First-principles data

According to r2SCAN and HSE06, Cu2(AsO4)Cl in No. 11 has a total (electronic + ionic) dielectric constant of 7.7.